DFT results

Within RPBE, PbRuO₃ (Pm3̄m) (remark: another spin order may be lower) is found to have a net moment per formula unit of 1.90 μB.
CsVI₃ (P6₃/mmc) was studied in LDA+U (remark: other calculations of this phase find no net moment), where its net moment per formula unit equals 3.0 μB.
Within r²SCAN+U+rVV10, PaTiBr₆ (C2/m) is found to have a net moment per formula unit of 3.00 μB.
Within DFT (r2SCAN), BaCa₂F₆ (C2/c) is found to have a net moment per formula unit of 0.00 μB.
LiPdCrF₆ (P3̄1c) was studied in PBE+U, where its net moment per formula unit equals 1.00 μB.
Within hybrid DFT (HSE06), Sr₄HfTi₃O₁₁ (Pm) (remark: another spin order may be lower) is found to have a net moment per formula unit of 2.00 μB.
Within DFT (LDA), manganese gallium selenide (I4̄2m) is found to have a net moment per formula unit of 0.00 μB.
Within r²SCAN+rVV10, Pt₂Te₃ (R3̄m) is found to have a net moment per formula unit of 0.00 μB.